{"formula": "Ca₃Ag₂Au₄", "sg": "C2/m", "xc": "DFT-r2SCAN", "Ca 3d PDOS at EF (states/eV/Ca atom)": 0.27, "Ag 4d PDOS at EF (states/eV/Ag atom)": 0.028, "Au 5d PDOS at EF (states/eV/Au atom)": 0.042}